r2SCAN meta-GGA gives Ca$_{2}$Pt$_{2}$Ge$_{3}$ in Cmcm, orthorhombic a unit cell volume of 545.7 Å³ and a number of atoms in the cell of 28.

r²SCAN+SOC gives Hf3TiC4 in I4/mmm a unit cell volume of 190.9 Å³ and a number of formula units Z of 2.